Computed values

compound, symmetry, theory, result
ScZn2SbSO5, P1, DFT (PBEsol), cell volume (10 atoms) 123.9 Å³
Hf₄PdCd, "C2/m, no. 12", DFT (PBE), cell volume (Z = 2) 249.5 Å³
Ba₂LaBiO₆, "R3̄, no. 148", revTPSS, cell volume (hexagonal axes) 514.7 Å³; number of formula units Z 3
GaAlAsSb, "Pmm2, no. 25", PET-OMat-S+D3(BJ) (machine-learned potential), cell volume 103.3 Å³; number of atoms in the cell 4
4H-SiC, "P6₃mc, no. 186", PBE+D4, cell volume (Z = 4) 82.18 Å³
Ba₃In₂O₄S₂, "Amm2, no. 38", r2SCAN+rVV10, cell volume (22 atoms) 503.4 Å³; volume per atom 22.88 Å³
Y₂Ti₂O₇, "P2₁, no. 4", DFT (r2SCAN), cell volume (Z = 4) 514.4 Å³; volume per atom 11.69 Å³
InAlGaSe₃, "Cm, no. 8", r2SCAN+D3(BJ), cell volume 634.3 Å³; number of atoms in the cell 24; volume per atom 26.43 Å³
Tl₄SnSe₃, "I4/mcm, no. 140", r2SCAN+rVV10, cell volume 889.0 Å³; number of atoms in the cell 32; volume per atom 27.78 Å³
LuAgO, "P4/nmm, no. 129", HISS, cell volume (Z = 2) 107.1 Å³
Sc₂GeO₅, "Cmcm, no. 63", DFT (r2SCAN), cell volume (Z = 4) 388.5 Å³
Pb₃SnS₄, "P4/mmm, no. 123", MACE-MPA-0 (machine-learned potential), cell volume (8 atoms) 213.6 Å³